First-principles data

[r2SCAN with HSE06's shift] amorphous As12S57Se31 (remark: a learned potential made the glass): optical constant n at 1550 nm = 2.341
[r2SCAN with HSE06's shift] Ge26Te39Se35 glass (at.%) (remark: a learned potential made the glass): optical constant n at 1550 nm = 3.251
[r2SCAN with HSE06's shift] As10Sb45Se45 glass (at.%) (remark: a learned potential made the glass): optical constant n at 1550 nm = 3.905
[r2SCAN with HSE06's shift] Ge44Te24Se14S18 glass (at.%) (remark: a learned potential made the glass): optical constant n at 1550 nm = 3.550
[r2SCAN with HSE06's shift] amorphous Ge32S37Se31 (remark: a learned potential made the glass): optical constant n at 1550 nm = 2.207